[DFT-r2SCAN] tetragonal Rh3RuHf4 in I4/mmm: real part of the dielectric function at 633 nm = -0.94, Im(ε) at 633 nm = 12
[DFT-r2SCAN] orthorhombic Al2SrGe2 in Pnma: real part of the dielectric function at 633 nm = 29, Im(ε) at 633 nm = 17
[DFT-r2SCAN] rhombohedral ZnNi2Th in R-3m: real part of the dielectric function at 633 nm = -4.1, Im(ε) at 633 nm = 24
[DFT-r2SCAN] rhombohedral AuPd2Si4 in R-3m: real part of the dielectric function at 633 nm = -5.6, Im(ε) at 633 nm = 16